DFT results

| crystal | symmetry | functional | result |
|---|---|---|---|
| As6O24SrTi4 | No. 148 | DFT (r2SCAN) | cell volume (hexagonal axes) 1477 Å³; number of atoms in the cell 105; volume per atom 14.07 Å³ |
| Ba2LuO3Cl | P4/nmm | DFT (r2SCAN) | volume of the conventional unit cell (14 atoms) 278.2 Å³; volume per atom 19.87 Å³ |
| CoB | Pnma | DFT (r2SCAN) | cell volume (8 atoms) 60.40 Å³ |
| Al3CuNbTa | No. 160 | hybrid DFT (HSE06) | volume of the unit cell (hexagonal axes, 18 atoms) 268.8 Å³ |